r2SCAN run on IrW₃ (space group Pm3̄n) finished: Poisson's ratio (Hill) = 0.309, vL (polycrystal) = 5.190 km s⁻¹, vt (polycrystal) = 2.728 km s⁻¹, Debye characteristic temperature from elastic data = 363.5 K
LDA run on BaSnS3 (space group Pm-3m), at 12 GPa finished: Poisson's ratio (Hill) = 0.319, vL (polycrystal) = 5.915 km s⁻¹, vt (polycrystal) = 3.049 km s⁻¹, Debye characteristic temperature from elastic data = 364.9 K
PBEsol run on CaCuGaSr (space group Amm2) finished: Poisson's ratio (Hill) = 0.354, vL (polycrystal) = 3.353 km s⁻¹, vt (polycrystal) = 1.592 km s⁻¹, Debye characteristic temperature from elastic data = 178.4 K
PBEsol run on AlFe₂Mn₄Pb (space group I4/mmm) finished: Poisson's ratio (Hill) = 0.287, vL (polycrystal) = 5.162 km s⁻¹, vt (polycrystal) = 2.822 km s⁻¹, Debye characteristic temperature from elastic data = 399.2 K
HSE06 run on LiRh₇ (space group Fm3̄m) finished: Poisson's ratio (Hill) = 0.257, vL (polycrystal) = 6.245 km s⁻¹, vt (polycrystal) = 3.570 km s⁻¹, Debye characteristic temperature from elastic data = 499.4 K
PBEsol run on La2AlSi (space group Amm2) finished: Poisson's ratio (Hill) = 0.327, vL (polycrystal) = 4.068 km s⁻¹, vt (polycrystal) = 2.062 km s⁻¹, Debye characteristic temperature from elastic data = 231.3 K
HSE06 run on Ba₂GaO₆Sb (space group Fm3̄m) finished: Poisson's ratio (Hill) = 0.265, vL (polycrystal) = 6.220 km s⁻¹, vt (polycrystal) = 3.518 km s⁻¹, Debye characteristic temperature from elastic data = 495.4 K
HSE06 run on Hf₃NTi (space group Pm3̄m) finished: Poisson's ratio (Hill) = 0.242, vL (polycrystal) = 5.059 km s⁻¹, vt (polycrystal) = 2.952 km s⁻¹, Debye characteristic temperature from elastic data = 374.7 K